1. Ti2NbO6 in P42/mnm: G0W0 from r2SCAN narrowing of the bands at the Fermi level by G0W0 from r2SCAN 7 %, occupied bandwidth by G0W0 from r2SCAN 0.36 eV, quasiparticle weight Z at the Fermi level by G0W0 from r2SCAN 0.531
2. trigonal HfRbSe2 in P-3m1, no. 164: G0W0 from r2SCAN narrowing of the bands at the Fermi level by G0W0 from r2SCAN 2 %, occupied bandwidth by G0W0 from r2SCAN 0.82 eV, quasiparticle weight Z at the Fermi level by G0W0 from r2SCAN 0.64
3. cubic Cs<sub>2</sub>HgInBr<sub>6</sub> in Fm-3m: G0W0 from r2SCAN narrowing of the bands at the Fermi level by G0W0 from r2SCAN -7 %, occupied bandwidth by G0W0 from r2SCAN 7.98 eV, quasiparticle weight Z at the Fermi level by G0W0 from r2SCAN 0.656